DFT results

Crystal, Symmetry, Functional, Field gradient Vzz (Bi) [×10²¹ V/m²], Field gradient's asymmetry (Bi), Quadrupole coupling size (Bi) [MHz], Highest NQR line (Bi) [MHz], Field gradient Vzz (P) [×10²¹ V/m²], Field gradient's asymmetry (P)
La4BiPSe2, P2/m, r²SCAN+rVV10, 3.25, 0.74, 33.1, 5.27, 0.44, 0.24